DFT results

According to r²SCAN, CuCa2H6 (space group Fm-3m, no. 225) has a V/N of 10 Å³/atom.

According to r2SCAN+U+rVV10, CoY6I11 (space group P-1, no. 2) has a V/N of 37 Å³/atom.

According to r²SCAN, GeSiS4 (space group I-4, no. 82) has a V/N of 23 Å³/atom.

At the r²SCAN level, ScBiPo3 (space group C2/m) shows a V/N of 36 Å³/atom.